DFT results

We ran r2SCAN meta-GGA on Ba2YZrO6 (C2/m) and found that its calculated band gap is 0.0 eV. When tetragonal TlInTe₂ (I4/mcm) (based on the r²SCAN-rVV10 crystal structure) is calculated with G0W0@PBE, the calculated band gap is 1.0 eV. Measurements on it find a band gap of 0.86 eV (indirect).